| formula | space group | case | theory | theoretical band gap [eV] |
|---|---|---|---|---|
| Ba4PbF10 | I4/mmm | - | HSE | 5.70 |
| hexagonal AgSrP | P63/mmc, no. 194 | - | HSE | 0.89 |
| cubic TaAlCa2O6 | Fm-3m, no. 225 | - | r²SCAN | 4.15 |
| tetragonal GaAlPd5Ca | I4mm, no. 107 | - | GGA-PBEsol | 0.00 |
| tetragonal Al2GaAs3 | I-4m2, no. 119 | (110) in-plane biaxial strain of -2.4% | HSE | 1.86 |
| tetragonal KNa2PS4 | I-42m, no. 121 | with the lattice vectors of Na2TlPS4 | DD-r2SCANH | 4.96 |
| monoclinic Sc5PS5 | C2/m, no. 12 | - | HSE | 0.00 |
| Zn4TeS3 | P-43m | - | DD-r2SCANH with spin-orbit coupling | 2.58 |
| orthorhombic HfTa2C3 | Immm, no. 71 | with the lattice vectors of Ta2TiC3 | r²SCAN | 0.00 |
| rhombohedral ZrBi3Ag3S8 | R-3m, no. 166 | - | HSE | 1.42 |
| monoclinic Pb5SrSi2Cl4 | C2/m, no. 12 | - | HSE | 0.00 |
| orthorhombic Pt3Cu3Rh2 | C222, no. 21 | - | HSE | 0.00 |
| monoclinic SnPt2SrAs(100) surface | P21/m, no. 11 | 9.1 Å thick film | HSE | 0.00 |
| orthorhombic Ru3MoP2 | Pmc21, no. 26 | - | r²SCAN | 0.00 |
| trigonal Al13Ba7 | P-3m1, no. 164 | - | r²SCAN | 0.00 |
| orthorhombic Au4Ti | Pnma, no. 62 | (001) in-plane biaxial strain of +1.5% | r2SCAN+SOC | 0.00 |